Computed values

With HSE06, we obtain for Ti6PdSe2 (#189) a conventional cell volume (9 atoms) of 144.1 Å³.

With rVV10, we obtain for SnPtS2Se2 (#187) a unit cell volume of 136.5 Å³ and a number of formula units Z of 1.

Calculations on Ba2NpNbO6 (C2/m) with r²SCAN+U yield a volume of the unit cell (Z = 2) of 317.0 Å³.

Calculations on TiSiC2 (P3m1) with PBEsol yield a volume of the unit cell (Z = 1) of 46.00 Å³.

With HSE06, we obtain for Rh2NiAl3 (#123) a conventional cell volume (Z = 1) of 75.96 Å³.

With PBEsol, we obtain for MnCr2S4 (#12) a unit cell volume (Z = 2) of 220.4 Å³ and a volume per atom of 15.74 Å³.

With r2SCAN, we obtain for Ge5SSe2Te2 (#166) a conventional cell volume (hexagonal axes) of 701.2 Å³ and a number of formula units Z of 3.

With HSE06, we obtain for SrGeBr6 (Fm-3m) a unit cell volume (Z = 4) of 1343 Å³.

With r²SCAN+U, we obtain for Sr4Ni3O9 (#150) a cell volume V of 601.4 Å³, a number of atoms in the cell of 48 and a volume per atom of 12.53 Å³.

With r2SCAN, we obtain for Li4GeS4 (#137) a conventional cell volume (Z = 2) of 355.9 Å³.

With r2SCAN, we obtain for RbKAgO(NO3) (P-1) a unit cell volume (Z = 4) of 608.3 Å³.

With r2SCAN, we obtain for Li2HfN2 (#164) a unit cell volume (5 atoms) of 49.40 Å³ and a volume per atom of 9.880 Å³.

Calculations on Ca2CrF6 (#136) with r²SCAN+U yield a volume of the unit cell of 264.1 Å³ and a number of formula units Z of 2.

With r2SCAN, we obtain for Fe3Te4 (#148) a volume of the unit cell (hexagonal axes) of 982.0 Å³ and a number of formula units Z of 6.

With PET-MAD-S 1.6 (machine-learned potential), we obtain for Fr3Cs3H2F4 (#12) a unit cell volume of 718.2 Å³ and a number of atoms in the cell of 24.

With r²SCAN+D3(BJ), we obtain for YHfNO2 (#24) a conventional cell volume of 259.4 Å³ and a number of atoms in the cell of 20.

With r²SCAN+rVV10, we obtain for CsTlI2 (#123) a unit-cell volume of 165.5 Å³ and a number of formula units Z of 1.

Calculations on Yb2FeH6 (#225) with HSE06 yield a cell volume V (36 atoms) of 322.4 Å³.

With PET-MAD-S 1.6 (machine-learned potential), we obtain for In5AuSb6 (C222) a cell volume of 811.5 Å³ and a number of formula units Z of 2.

Calculations on Mg2ZnSeS2 (#36) with r²SCAN+rVV10 yield a unit cell volume (24 atoms) of 540.7 Å³.

With PBE, we obtain for Y4PS3 (#221) a unit cell volume (8 atoms) of 172.0 Å³.

Calculations on Na4CuAgSb2 (C2/m) with r²SCAN+rVV10 yield a volume of the conventional unit cell (Z = 2) of 396.3 Å³.

With HISS, we obtain for L12 Pt3Sn (#221) a unit-cell volume (4 atoms) of 63.95 Å³.

Calculations on Cu2O (Pn-3m) with SevenNet-0 (machine-learned potential) yield a unit cell volume (6 atoms) of 78.49 Å³.